First-principles data

1. HfZrO4 (I41md): r2SCAN meta-GGA rate of change of the top mode's frequency with pressure 5.4 cm-1/GPa, mode Grüneisen parameter γ(ω_max) 1.47, lowest mode Grüneisen parameter γ_i, excluding modes below 50 cm-1 -8.2, B 216 GPa
2. BaSb2 (P21/m): r2SCAN+rVV10 rate of change of the top mode's frequency with pressure 2.3 cm-1/GPa, mode Grüneisen parameter γ(ω_max) 0.50, lowest mode Grüneisen parameter γ_i, excluding modes below 50 cm-1 0.3, B 32 GPa